Calculated properties

formula & space group & theory & remark & result \\
\hline
CoTi2O2(PO4)2 & P21/c & r2SCAN+U & - & bulk modulus K 105 GPa \\
R-3 ZnGeO3(0001) covered by Fm-3m Ni(111) & - & r2SCAN+rVV10 & this method failed a lab check: work of separation & work of separation (WoS) 1.20 J/m2 \\